{"compound": "Pb2Ge2STe3", "space_group": "#160", "method": "DFT-PBEsol", "volume of the unit cell (hexagonal axes) [Å³]": 665.4, "number of atoms in the cell": 24}